the La-Zn-Sn compound LaZnSn (P-6m2, #187) was studied in r2SCAN, where its average volume per atom equals 26.4 Å^3/atom.